Calculated properties

Rb₂AcPuO₆ (space group Fm3̄m)
functional: DFT-HSE06
theoretical band gap: 3.18 eV

La₂Au₂In₃ (space group C2/m)
functional: DFT-r2SCAN
theoretical band gap: 0.00 eV

Sr₂CdI₆ (space group P3̄1m), at 1.5 GPa
functional: DFT-r2SCAN
theoretical band gap: 2.72 eV

HgCd₃Te₄ (space group I4̄2m)
functional: GW (G₀W₀@r2SCAN)
theoretical band gap: 1.27 eV
experiment: Cd0.75Hg0.25Te (alloy, F-43m): optical gap 1.03 eV (film, electrodeposited, annealed at 300 C, optical absorption)

Hg₄CdSe₅ (space group I4̄)
functional: DFT-r2SCAN
theoretical band gap: 0.00 eV

Ca3In2Sb4 (space group Pnnm)
functional: r2SCAN+rVV10
theoretical band gap: 0.24 eV

Na₃Ba₂UO₆ (space group C2/m)
functional: DFT-HSE06
theoretical band gap: 3.47 eV

CsTaB2O6 (space group Pmn21)
functional: DFT-HSE06
theoretical band gap: 4.98 eV

BaPd₂S₄ (space group P2₁/m), +1.6% biaxial strain in the (001) plane, other dimensions held
functional: DFT-r2SCAN
theoretical band gap: 1.09 eV

W4S7Te (space group P3m1)
functional: rVV10
theoretical band gap: 0.20 eV

CaMg₂Sb₂ (space group P3̄m1), at 2 GPa
functional: HSE06@PBE
theoretical band gap: 1.24 eV

Ta2V0.5Cr0.5O6 (space group P42/mnm), random alloy
functional: DFT-HSE06
theoretical band gap: 1.20 eV

La₂RhPd₃As₄ (space group P4̄m2)
functional: DFT-r2SCAN
theoretical band gap: 0.00 eV

CeYSbI2 (space group P3m1)
functional: DFT-HSE06
theoretical band gap: 0.00 eV

barium bromate (space group C2/c)
functional: DFT-HSE06
theoretical band gap: 6.00 eV

Sr2LuSbO6 (space group R-3)
functional: DFT-HSE06
theoretical band gap: 5.54 eV